When Al$_{2}$Ru$_{2}$YB [P4/mmm] is calculated with DFT-r2SCAN, the shear modulus is 100 GPa, the modulus of elasticity in tension is 248 GPa, the Poisson's ratio is 0.23, the density is 6.23 g/cm³, the hydrostatic bulk modulus is 152 GPa and the elastic anisotropy (universal index) is 0.53.
We ran DFT-r2SCAN on WTi [Pmma] and found that its ρλ product along the least favorable axis is 52.8 ×10⁻¹⁶ Ω m².
We ran r2SCAN+U+rVV10 on CsAgMoCl6 [P312] and found that its spontaneous magnetization is 0.079 T.
When S on the Se site in As$_{2}$Se$_{2}$S [C2/m] (Wyckoff position 4i (0.27, 0, 0.33)) is calculated with DFT-HSE06, the (0/2-) transition level above the valence band is 0.78 eV and the (0/2-) transition level below the conduction band is 0.33 eV.
We ran r2SCAN with HSE06 band edges on an Ir atom occupying a Ge lattice site in zincblende GeSi [F-43m] and found that its lattice reorganization energy λ (h⁺ capture, initial q = -1) is 0.20 eV, its average phonon energy for hole capture in charge state -1 is 30 meV and its lower limit of the Huang-Rhys parameter for hole capture at q = -1 is 6.8.
When NiAgPt$_{2}$Si$_{4}$ [Pm] (under biaxial strain of +3% in the (001) plane, other dimensions fixed) is calculated with DFT-PBEsol, the D(E) averaged from about 0.2 eV below to about 0.2 eV above E$_{F}$ is 0.337 states/eV per atom, the strain-induced change in total energy is 25.52 meV per atom and the mean biaxial stress (tension positive) is 8.679 GPa.
When Rh$_{2}$Sc$_{7}$S$_{2}$ [Imm2] is calculated with DFT-r2SCAN, the lightness (L*) is 71, the a* value is 5, the b* value is 9 and the C* is 10.
When the GaAs$_{1-x}$P$_{x}$ (x = 0.875)–aluminum arsenide heterointerface, (001) orientation, at the in-plane lattice constant of GaAs is calculated with HSE06 + SOC, the conduction band offset ΔE$_{c}$ (positive if lower in GaAs$_{0.125}$P$_{0.875}$) is 0.0125 eV, the valence band offset ΔE$_{v}$ (positive if lower in AlAs) is 0.344 eV, the calculated band gap E$_{g}$ of GaAs$_{0.125}$P$_{0.875}$ is 1.61 eV and the calculated band gap E$_{g}$ of AlAs is 1.97 eV.
When Sr$_{4}$Ba$_{2}$N$_{3}$H$_{3}$ [C2/m] is calculated with WC (remark: doubtful: it includes the strain energy of another functional's geometry), the E$_{form}$ is -0.66 eV/atom.
When vanadium nitride deposited on aluminum phosphide (001) is calculated with r2SCAN with HSE06 band edges (remark: this method failed a lab check: a barrier's change between two contacts on one III–V crystal; this method failed a lab check: a barrier's change between two nitrides or other such compounds on Si or Ge), the n-type barrier height is 1.06 eV and the p-type barrier height is 1.20 eV.
When AuAg$_{2}$F$_{8}$ [C2/m] is calculated with DFT-r2SCAN, the partial DOS of Ag 4d states at E$_{F}$ per eV and Ag atom is 0.59, the partial DOS of Au 5d states at E$_{F}$ per eV and Au atom is 0.088 and the partial DOS of F 2p states at E$_{F}$ per eV and F atom is 0.099.
When Y$_{6}$C$_{2}$N [C2/m] is calculated with DFT-PBEsol, the D(E) averaged from about 0.2 eV below to about 0.2 eV above E$_{F}$ is 0.906 states/eV per atom.